Computed values

crystal  space group  functional  result
BaMnP2S8  P-3  r2SCAN  Ba root mean square displacement (1D RMSD) at 0 K 0.045 Å; Mn root mean square displacement (1D RMSD) at 0 K 0.043 Å; P root mean square displacement (1D RMSD) at 0 K 0.047 Å; S root mean square displacement (1D RMSD) at 0 K 0.056 Å
Rb2CuVS4  Fddd  r2SCAN+rVV10  Rb root mean square displacement (1D RMSD) at 0 K 0.055 Å; Cu root mean square displacement (1D RMSD) at 0 K 0.052 Å; V root mean square displacement (1D RMSD) at 0 K 0.044 Å; S root mean square displacement (1D RMSD) at 0 K 0.058 Å
murdochite-type Mg6MnO8  -  r2SCAN+U  Mg root mean square displacement (1D RMSD) at 0 K 0.048 Å; Mn root mean square displacement (1D RMSD) at 0 K 0.033 Å; O root mean square displacement (1D RMSD) at 0 K 0.050 Å
Cu2PdO4  P-1  r2SCAN  Cu root mean square displacement (1D RMSD) at 0 K 0.040 Å; Pd root mean square displacement (1D RMSD) at 0 K 0.030 Å; O root mean square displacement (1D RMSD) at 0 K 0.053 Å
CoGe2  I4/mcm  r2SCAN  Co root mean square displacement (1D RMSD) at 0 K 0.044 Å; Ge root mean square displacement (1D RMSD) at 0 K 0.041 Å
VFeRuAl  F-43m  r2SCAN  V root mean square displacement (1D RMSD) at 0 K 0.038 Å; Fe root mean square displacement (1D RMSD) at 0 K 0.037 Å; Ru root mean square displacement (1D RMSD) at 0 K 0.030 Å; Al root mean square displacement (1D RMSD) at 0 K 0.044 Å
SrAl2Si2O8  P-3c1  r2SCAN  Sr root mean square displacement (1D RMSD) at 0 K 0.043 Å; Al root mean square displacement (1D RMSD) at 0 K 0.044 Å; Si root mean square displacement (1D RMSD) at 0 K 0.041 Å; O root mean square displacement (1D RMSD) at 0 K 0.058 Å
Ag2ZnIn2S5  Cm  r2SCAN  Ag root mean square displacement (1D RMSD) at 0 K 0.056 Å; Zn root mean square displacement (1D RMSD) at 0 K 0.051 Å; In root mean square displacement (1D RMSD) at 0 K 0.043 Å; S root mean square displacement (1D RMSD) at 0 K 0.054 Å
Ca3Cu2Zn2P4  P-3m1  r2SCAN  Ca root mean square displacement (1D RMSD) at 0 K 0.050 Å; Cu root mean square displacement (1D RMSD) at 0 K 0.045 Å; Zn root mean square displacement (1D RMSD) at 0 K 0.047 Å; P root mean square displacement (1D RMSD) at 0 K 0.049 Å
TiTa2O6  P42/mnm  r2SCAN+U  Ti root mean square displacement (1D RMSD) at 0 K 0.040 Å; Ta root mean square displacement (1D RMSD) at 0 K 0.029 Å; O root mean square displacement (1D RMSD) at 0 K 0.055 Å
Fe5Ni2  I4/mmm  r2SCAN  Fe root mean square displacement (1D RMSD) at 0 K 0.039 Å; Ni root mean square displacement (1D RMSD) at 0 K 0.044 Å
DyP5  P21/m  r2SCAN  Dy root mean square displacement (1D RMSD) at 0 K 0.034 Å; P root mean square displacement (1D RMSD) at 0 K 0.049 Å
MgGa2SiAs4  I-42m  r2SCAN  Mg root mean square displacement (1D RMSD) at 0 K 0.059 Å; Ga root mean square displacement (1D RMSD) at 0 K 0.044 Å; Si root mean square displacement (1D RMSD) at 0 K 0.048 Å; As root mean square displacement (1D RMSD) at 0 K 0.041 Å
CuGaF6  R-3  r2SCAN  Cu root mean square displacement (1D RMSD) at 0 K 0.036 Å; Ga root mean square displacement (1D RMSD) at 0 K 0.037 Å; F root mean square displacement (1D RMSD) at 0 K 0.059 Å
M-YTaO4  C2/c  r2SCAN  Y root mean square displacement (1D RMSD) at 0 K 0.034 Å; Ta root mean square displacement (1D RMSD) at 0 K 0.027 Å; O root mean square displacement (1D RMSD) at 0 K 0.054 Å
Na5Eu4Si4O16F  I-4  r2SCAN  Na root mean square displacement (1D RMSD) at 0 K 0.074 Å; Eu root mean square displacement (1D RMSD) at 0 K 0.032 Å; Si root mean square displacement (1D RMSD) at 0 K 0.041 Å; O root mean square displacement (1D RMSD) at 0 K 0.061 Å; F root mean square displacement (1D RMSD) at 0 K 0.066 Å
Cu2MgO3  Pmmn  r2SCAN  Cu root mean square displacement (1D RMSD) at 0 K 0.041 Å; Mg root mean square displacement (1D RMSD) at 0 K 0.050 Å; O root mean square displacement (1D RMSD) at 0 K 0.054 Å
Hf2Si  I4/mcm  r2SCAN  Hf root mean square displacement (1D RMSD) at 0 K 0.028 Å; Si root mean square displacement (1D RMSD) at 0 K 0.045 Å
Rb2Zn3O4  C2/c  r2SCAN  Rb root mean square displacement (1D RMSD) at 0 K 0.048 Å; Zn root mean square displacement (1D RMSD) at 0 K 0.043 Å; O root mean square displacement (1D RMSD) at 0 K 0.060 Å
KCeS2  R-3m  r2SCAN+rVV10  K root mean square displacement (1D RMSD) at 0 K 0.061 Å; Ce root mean square displacement (1D RMSD) at 0 K 0.036 Å; S root mean square displacement (1D RMSD) at 0 K 0.054 Å
SrCo2(AsO4)2  R-3  r2SCAN+U  Sr root mean square displacement (1D RMSD) at 0 K 0.053 Å; Co root mean square displacement (1D RMSD) at 0 K 0.041 Å; As root mean square displacement (1D RMSD) at 0 K 0.035 Å; O root mean square displacement (1D RMSD) at 0 K 0.060 Å
Zn8TeSe7  F-43m  r2SCAN  Zn root mean square displacement (1D RMSD) at 0 K 0.049 Å; Te root mean square displacement (1D RMSD) at 0 K 0.038 Å; Se root mean square displacement (1D RMSD) at 0 K 0.042 Å
Ba4CaTe5  R-3m  r2SCAN+rVV10  Ba root mean square displacement (1D RMSD) at 0 K 0.041 Å; Ca root mean square displacement (1D RMSD) at 0 K 0.058 Å; Te root mean square displacement (1D RMSD) at 0 K 0.042 Å
Y2GeO5  P21/c  r2SCAN  Y root mean square displacement (1D RMSD) at 0 K 0.035 Å; Ge root mean square displacement (1D RMSD) at 0 K 0.034 Å; O root mean square displacement (1D RMSD) at 0 K 0.057 Å